First-principles data

compound, space group, system, theory, remark, result, observed
Zr2Mn2Co2SnPb, Pmn21, 2 + 2 superlattice, HSE06, -, largest on-site spin moment 3.897 μB, -
Bi2Ge3O9, P63/m, "W_Bi, 1-in-4 replacement", r2SCAN, doubtful: two programs disagree under PBEsol, largest on-site spin moment 1.526 μB, -
Ni2GeO4, Fd-3m, -, PBEsol+SOC, -, largest on-site spin moment 1.542 μB; maximum absolute local orbital moment 0.156 μB, "ordered moment = 2.2 μB (spinel, for Ni, neutron diffraction)"
AgScRb2F6, Fm-3m, "neutral Vac_Rb, supercell size: 30 atoms", PBEsol, doubtful, largest on-site spin moment 0.282 μB, -
CaGa4O7, C2/c, "Ru substituting for Ga (site 2 of 2), 1 in 16", BEEF-vdW, "doubtful: differences from other cells or methods may come from unequal k-meshes, smearings or other settings", largest on-site spin moment 0.732 μB, -
Sn2CoCu4S7, C2, -, r2SCAN, not the ground state, largest on-site spin moment 2.291 μB, -
Cu2ZnVS4, I-4, on the lattice of Cu2ZnSnS4, HSE06, -, largest on-site spin moment 1.229 μB, -
Ir8ReMn, P4/m, magnetic configuration: parallel, WC, -, largest on-site spin moment 2.383 μB, -
MnNaAsO4, I-4, up-up-down spin configuration, r2SCAN, -, largest on-site spin moment 4.452 μB; energy relative to the ferromagnetically initialized state -2.001 meV per Mn atom, -
RuAgKF6, P312, -, SOGGA, -, largest on-site spin moment 1.493 μB, -
MnLiCs2H6, P-3m1, -, rSCAN, -, largest on-site spin moment 2.081 μB, -
Fr2CsCuF6, Fm-3m, on the lattice of Fr2CsAgF6, HSE06, -, largest on-site spin moment 1.294 μB, -
RuGd3O7, Cmcm, "-2.25% biaxial strain parallel to (010), zero out-of-plane strain", PBEsol, -, largest on-site spin moment 6.793 μB; total energy per atom referenced to zero strain 19.12 meV per atom; mean biaxial stress (tension positive) -10.62 GPa, -
Co7Nb6 mu phase, -, "under uniaxial strain of +2% in the [0001] direction, other dimensions fixed", PBEsol, doubtful, largest on-site spin moment 0.032 μB; spin polarization near EF -2.74 %, -